Computed values

r2SCAN gives BGaH₅NO₉P₂ (space group No. 14) an elastic constant (C11) of 125 GPa, an elastic constant (C12) of 26.1 GPa, an elastic constant (C13) of 44.9 GPa, an elastic constant (C22) of 65.6 GPa, an elastic constant (C23) of 35.5 GPa and an elastic constant (C33) of 155 GPa.
r2SCAN gives Co₄IrNi₇ (space group No. 2) (remark: metallic, and in good metals electrons carry most of the heat) a bulk over shear modulus of 2.08, a longitudinal sound speed of 5.95 km/s, a transverse sound speed of 3.22 km/s, a mean sound speed of 3.59 km/s, a Debye temperature of 481 K and a minimum lattice thermal conductivity of 1.4 W/(m K).
MS1 predicts that BaCdSr₂ (space group No. 99) has a density of states within about 0.2 eV of the Fermi level of 1.012 states/eV per atom and a mean Fermi velocity of 3.047 10⁵ m/s.
HSE06+BSE predicts that Al₂BGaN₄ (space group No. 82) (at 8 GPa) has a refractive index at 589 nm with excitons of 2.265.